Zn6S5Te in Cm
functional: Stillinger-Weber (force field)
unit-cell volume: 514.2 Å³
number of formula units Z: 2
volume per atom: 21.42 Å³

Sr3Lu4O9 in R32
functional: r2SCAN
unit-cell volume (hexagonal axes, 48 atoms): 734.9 Å³
volume per atom: 15.31 Å³

MnB2 in P63/mmc
functional: PBEsol
unit-cell volume: 89.92 Å³
number of atoms in the cell: 12

Cs2CuCl4 in Pnma
functional: PBEsol
unit-cell volume (28 atoms): 888.7 Å³
volume per atom: 31.74 Å³

Ag3Mg2BiO6 in C2/m
functional: HISS+SOC
unit-cell volume: 321.4 Å³
number of atoms in the cell: 24
volume per atom: 13.39 Å³

ScGaYAlN4 in Pm
functional: LDA
unit-cell volume: 102.5 Å³
number of formula units Z: 1
volume per atom: 12.82 Å³

Fe2PtNi9 in P4/mmm
functional: EAM (force field)
unit-cell volume (12 atoms): 133.9 Å³
volume per atom: 11.16 Å³

In2WO6 in P42/mnm
functional: PET-OMat-S (machine-learned potential)
unit-cell volume (18 atoms): 231.9 Å³

Ba3RhN3 in P63/m
functional: r2SCAN+rVV10
unit-cell volume (14 atoms): 311.5 Å³

Al2PAs in R3m
functional: PET-OMAD-S (machine-learned potential)
unit-cell volume (hexagonal axes): 259.6 Å³
number of atoms in the cell: 12

MnRh5Al4 in P4/mmm
functional: r2SCAN
unit-cell volume (10 atoms): 133.9 Å³
volume per atom: 13.39 Å³

NbCr2Ni9 in P4/mmm
functional: r2SCAN
unit-cell volume: 136.8 Å³
number of formula units Z: 1

rock-salt YSb in Fm-3m
functional: optB86b-vdW
unit-cell volume (8 atoms): 233.8 Å³
volume per atom: 29.23 Å³

Ni3Cu3Sn2 in Pm
functional: r2SCAN
unit-cell volume: 105.3 Å³
number of formula units Z: 1
volume per atom: 13.16 Å³

Sc4HfTiNb2Ge4 in I-42m
functional: MACE-MPA-0 (machine-learned potential)
unit-cell volume (24 atoms): 458.9 Å³

C2H10N2O12S4Zn3 in C2/c
functional: r2SCAN+rVV10
unit-cell volume: 1381 Å³
number of atoms in the cell: 132